Simulation summary

crystal  space group  case  theory  remark  result
NiCu2Sn2  P-6m2  +2.4% shear, axes [1-100] and [0001]  DFT (LDA)  -  mean density of states in a window of roughly ±0.2 eV centred on EF 0.262 states/eV per atom; energy relative to the unstrained structure 1.569 meV atom⁻¹; τ 1.289 GPa
SmCo3B2  P6/mmm  uniaxially strained by -3.6% along [0001], zero transverse strain  PBEsol+SOC  -  mean density of states in a window of roughly ±0.2 eV centred on EF 1.749 states/eV per atom; maximum local spin moment 5.213 μB; magnitude of the largest atomic orbital magnetic moment 2.182 μB
TaMoSi  Pnma  (100) surface, 10.2 Å film  DFT (r2SCAN)  -  mean density of states in a window of roughly ±0.2 eV centred on EF 0.618 states/eV per atom
MnNbS4  P2/m  at the lattice parameters of NbWS4  r²SCAN+D3(BJ)  -  mean density of states in a window of roughly ±0.2 eV centred on EF 0.460 states/eV per atom; spin polarization near EF 15.26 %; maximum local spin moment 3.037 μB
RuRhAl  Cmcm  -  DFT (r2SCAN)  -  mean density of states in a window of roughly ±0.2 eV centred on EF 0.945 states/eV per atom
Mg3GaSn4  Pmmm  biaxially strained by +1% in the (001) plane, cell otherwise fixed  DFT (PBEsol)  -  mean density of states in a window of roughly ±0.2 eV centred on EF 0.445 states/eV per atom; energy relative to the unstrained structure 1.265 meV atom⁻¹; mean in-plane stress σ∥ (positive = tensile) 1.081 GPa
Co2Ni2Cu3  Imm2  -  DFT (r2SCAN)  -  mean density of states in a window of roughly ±0.2 eV centred on EF 0.740 states/eV per atom; spin polarization near EF -60.02 %; maximum local spin moment 2.001 μB
Lu2AgSn  Fm-3m  -  SCAN  -  mean density of states in a window of roughly ±0.2 eV centred on EF 0.815 states/eV per atom; average Fermi velocity 3.927 10⁵ m/s
Pt3Co4Ni  Pm  -  DFT (PBEsol)  doubtful  mean density of states in a window of roughly ±0.2 eV centred on EF 1.039 states/eV per atom
MoPd2  Immm  -  DFT (PBEsol)  -  mean density of states in a window of roughly ±0.2 eV centred on EF 0.672 states/eV per atom; average Fermi velocity 4.629 10⁵ m/s
HfMo5Ge2  P-4m2  -  r²SCAN+SOC  -  mean density of states in a window of roughly ±0.2 eV centred on EF 0.457 states/eV per atom
Zr3S2Se2Te2  P-3m1  (0001) biaxial strain, ε = +1%  BEEF-vdW  -  mean density of states in a window of roughly ±0.2 eV centred on EF 0.187 states/eV per atom; energy relative to the unstrained structure 1.665 meV atom⁻¹; mean in-plane stress σ∥ (positive = tensile) 0.946 GPa
ordered Zr1.5Ti0.5NbGe2  Amm2  +6.75% shear, axes [001] and [010]  BEEF-vdW  -  mean density of states in a window of roughly ±0.2 eV centred on EF 0.506 states/eV per atom
Zn2GaAl2  I4/mmm  -  DFT (r2SCAN)  -  mean density of states in a window of roughly ±0.2 eV centred on EF 0.286 states/eV per atom; unscreened plasma energy averaged over polarisation directions 8.325 eV; unscreened plasma energy in the basal plane 9.225 eV; bare c-axis plasma frequency ωp,c 6.145 eV; mean ρ0 × λ over crystal directions 9.613 10⁻¹⁶ Ω m²; ρλ figure of merit for basal-plane transport 8.017 10⁻¹⁶ Ω m²
Rh2Cu3  R-3m  (0001) biaxial strain, ε = +0.5%  DFT (r2SCAN)  -  mean density of states in a window of roughly ±0.2 eV centred on EF 0.855 states/eV per atom; energy relative to the unstrained structure 0.845 meV atom⁻¹; mean in-plane stress σ∥ (positive = tensile) 1.917 GPa
Pt5SnSb  P4/mmm  at 12 GPa  hybrid DFT (HSE06)  -  mean density of states in a window of roughly ±0.2 eV centred on EF 0.280 states/eV per atom